Calculated properties

| Crystal | Space group | Functional | Result |
|---|---|---|---|
| Ti8C5 | R-3m | r²SCAN+D3(BJ)-ATM | unit cell volume (hexagonal axes, 39 atoms) 477.1 Å³ |
| KCaSbBr2Cl4 | C2 | DFT-r2SCAN | unit cell volume (18 atoms) 602.4 Å³; volume per atom 33.46 Å³ |